| Crystal | Symmetry | System | Method | Result |
|---|---|---|---|---|
| Ba3Ti2VO8 | P-3m1 | - | r2SCAN+U | pressure derivative of the band gap -25.4 meV/GPa; theoretical change in band gap per unit volumetric strain 2.27 eV; theoretical change in the smallest direct energy gap per unit volumetric strain 2.54 eV; fractional change in magnetic moment per fractional change in volume 0.10; bulk modulus (K) 89.2 GPa |
| Na2VO(P2O7) | P21/c, #14 | (1 0 0) face, terminated by O (out of NaO), with Na (out of NaO) and OP beneath | r2SCAN+U | half the trace of the surface stress tensor (tensile positive) 0.5 N/m |
| ReSi deposited on Si(001), with Bi segregation | - | - | r²SCAN | interfacial energy σ 1.67 J/m^2 |
| anorpiment (diarsenic trisulfide) | P-1, #2 | at 300 K | r2SCAN+rVV10 | median vg (heat carriers, highest-κ direction) 1.6 km s⁻¹; median lifetime of phonons carrying heat along the best-conducting direction 8.5 ps |
| Ba2Pt4SnSb3 | P-4m2, #115 | - | r²SCAN | theoretical band gap including spin-orbit coupling 0.00 eV |
| NaGaAs | C2/m | -2% biaxial strain in the (001) plane | B3LYP | theoretical lowest direct bandgap 1.350 eV; E_strain 4.459 meV per atom; avg. in-plane stress (+ = tension) -1.517 GPa |
| orthorhombic manganese(II) orthovanadate | - | at 600 K | r2SCAN+U | a-axis phonon thermal conductivity κph 2.2 W m⁻¹ K⁻¹; b-direction phonon thermal conductivity kph 2.0 W m⁻¹ K⁻¹; phonon thermal conductivity parallel to c 2.5 W m⁻¹ K⁻¹ |
| CuInSiS4 | I-4, #82 | at 600 K | r²SCAN | a-axis phonon thermal conductivity κph 3.0 W m⁻¹ K⁻¹; b-direction phonon thermal conductivity kph 3.0 W m⁻¹ K⁻¹; phonon thermal conductivity parallel to c 4.0 W m⁻¹ K⁻¹ |